Computed values

film of Pd₄Se (100) on Mg₄Ta₂O₉ (0001)
functional: r2SCAN+rVV10
minimum atom–atom distance between film and substrate: 2.15 Å
interfacial dipole shift: 1.43 eV

W/AlP (001) metal-semiconductor junction
functional: DFT (r2SCAN)
energy per unit interface area: 2.04 J m⁻²

Sr₂PdZrO₆ (space group P2₁/c)
functional: DFT (r2SCAN)
hull distance: 0.0 meV atom⁻¹
cohesive energy Ec: 5.67 eV/atom
density: 6.02 g/cm^3

epsilon-Au₃In
functional: DFT (r2SCAN)
average interband contribution to Im(ε) in the 800–2500 nm range: 16

ditellurium pentoxide (space group P2₁)
functional: DFT (r2SCAN)
stiffness matrix element C44: 30.7 GPa
stiffness matrix element C55: 21.4 GPa
stiffness matrix element C66: 112 GPa
stiffness matrix element C15: -9.4 GPa
stiffness matrix element C25: -7.8 GPa
stiffness matrix element C35: -14.6 GPa

Nb₂Rh₃In (space group P4/mmm)
functional: DFT (r2SCAN)
unscreened intraband plasma energy: 5.59 eV
smallest eigenvalue of the unscreened plasma frequency tensor: 5.14 eV
lowest plasmon frequency: 12.32 eV
quasi-static Q_LSPR (−ε1/ε2) at 633 nm: 0.00
αs (opaque sample): 38 %
visible light transmission (VLT) through a 10 nm film: 16 %

CaNb₃O₆ (space group Immm)
functional: hybrid DFT (HSE06)
size of the largest magnetic moment inside any niobium atomic sphere: 0.20 Bohr magnetons

C₁₂H₁₆FeN₂O₈ (space group C2/m)
functional: r2SCAN+rVV10
stiffness matrix element C44: 3.8 GPa
stiffness matrix element C55: 20.4 GPa
stiffness matrix element C66: 1.9 GPa
stiffness matrix element C15: 1.8 GPa
stiffness matrix element C25: 1.7 GPa
stiffness matrix element C35: 8.3 GPa

Zr₄CoAl (space group P4/mcc)
functional: r2SCAN with spin–orbit coupling
local orbital moment on Zr for spin quantisation along the a axis: -0.003 Bohr magnetons
local orbital moment on Co for spin quantisation along the a axis: 0.025 Bohr magnetons

YPtIn₆ (space group P4/mmm)
functional: DFT (r2SCAN)
Fermi-level DOS including spin-orbit effects: 0.21 per eV per atom

InSn₂S₆ (space group P3̄m1)
functional: r2SCAN+rVV10
formation energy from the elements: -0.4 eV/atom

TiRuAl2 (space group F-43m)
functional: DFT (r2SCAN)
hull distance: 67 meV atom⁻¹
cohesive energy Ec: 5.17 eV/atom
density: 5.89 g/cm^3

CaMgS₂ (space group Cmcm)
functional: DFT (PBEsol)
static dielectric constant: 22

Sr₂Pd₄Al₃ (space group Cmce)
functional: DFT (r2SCAN)
Drude plasma energy ħΩ_p: 3.47 eV
Fermi velocity vF (rms): 4.65 ×10⁵ m/s
figure of merit ρ0λ: 20.5 ×10⁻¹⁶ Ω m²
smallest principal plasma frequency: 3.00 eV
largest principal value of ωp: 3.89 eV
product of bulk resistivity and mean free path (ρ0λ) along the optimal axis: 16.4 ×10⁻¹⁶ Ω m²

ZnCd₃C₄N₈ (space group R3̄m)
functional: AM05
remark: doubtful: it includes the strain energy of another functional's geometry
energy of mixing ΔE_mix (reference states: CdCN₂ and ZnCN₂, both in space group R3̄m): 12.75 meV atom⁻¹

Rh₂Cd₅ (space group Pbam)
functional: DFT (r2SCAN)
first-neighbor distance r(Rh–Cd): 2.75 Å

CaAu10In (space group Pmmm)
functional: DFT (r2SCAN)
ε2^inter(3 eV): 9.2
ε2^inter(5 eV): 4.9

C24H44N2O4 (space group P-1)
functional: r2SCAN+rVV10
hull distance: 87 meV atom⁻¹
cohesive energy Ec: 4.43 eV/atom
density: 1.20 g/cm^3

TaB₃ (space group C2/m)
functional: DFT (r2SCAN)
resistivity × MFP, worst axis: 14.7 ×10⁻¹⁶ Ω m²

C11b TaNi₂
functional: PBEsol with spin–orbit coupling
ωp (E ∥ a): 4.3 eV
plasma energy along the c axis: 3.8 eV

C₁₄H₁₈Br₂I₂N₂ (space group P1̄)
functional: r2SCAN+rVV10
stiffness matrix element C45: -4.1 GPa
stiffness matrix element C46: 2.5 GPa
stiffness matrix element C56: -2.3 GPa

NbAgZn6 (space group P4/mmm)
functional: DFT (r2SCAN)
CIELAB lightness: 77
CIELAB a*: -2
colour coordinate b*: -1
C* value in CIELAB color space: 2

InSiPS₂ (space group P2₁2₁2)
functional: r2SCAN+rVV10
density: 3.15 g/cm^3
energy relative to competing phases: 58 meV atom⁻¹
cohesive energy Ec: 3.97 eV/atom

K₃SnPo₃ (space group P2₁/c)
functional: r2SCAN+rVV10
bulk modulus B: 15 GPa